Simulation summary

Within r²SCAN, the (001) face of tetragonal Pt<sub>12</sub>Si<sub>5</sub> (space group P4/n) is found to have a surface energy σ of 1.68 J/m².

Within HSE06, orthorhombic Be<sub>3</sub>MgTe<sub>2</sub>Se<sub>2</sub> (space group Pmn2<sub>1</sub>) is found to have a calculated energy band gap of 3.30 eV.